Calculated properties

[BEEF-vdW] La₂SnN (R3̄m): unit cell volume (hexagonal axes) = 307.6 Å³, number of formula units Z = 3
[PBEsol] Li₂Sr (Fd3̄m): unit cell volume (Z = 8) = 750.7 Å³